| crystal | space group | functional | remark | result |
|---|---|---|---|---|
| YScZnIn | F-43m | TPSS | - | formation energy -0.42 eV/atom |
| Ba2AuIn3Al4 | P-4m2 | r²SCAN | - | resistivity times mean free path along worst axis 47.0 ×10⁻¹⁶ Ω m² |
| Sc4MgAu5 | P4/mmm | r²SCAN | - | volume 19.1 Å³/atom |
| YTiF6 | Fm-3m | r²SCAN | doubtful: the run may have ended in a false, metastable or unconverged electronic or spin state | lowest optical phonon at the zone centre (negative if imaginary) -790.4 cm⁻¹ |